First-principles data

Crystal  Symmetry  Case  Theory  Maximum directional lattice thermal conductivity κ_lat at T = 300 K (BTE with HSE06 force constants) [W/m·K]  Isotropic average of κ_l at 300 K in the absence of isotopic disorder (HSE06 Boltzmann transport calculation) [W/m·K]  Relative contribution of four-phonon processes to the scattering of heat-carrying modes at 300 K, from the Boltzmann transport equation with HSE06 [%]  Phonon mean free path at which the normalized cumulative κ_L reaches 0.5 (BTE with HSE06, T = 300 K) [nm]  aa component of the lattice thermal conductivity tensor at 300 K (phonon Boltzmann equation, DFT-HSE06) [W/m·K]  BTE-calculated LTC along the b axis at 300 K using HSE06 [W/m·K]
Ti4TeO11  P-1, no. 2  temperature: 300  DFT-HSE06  5.40  3.72  12.7  13.8  3.09  5.38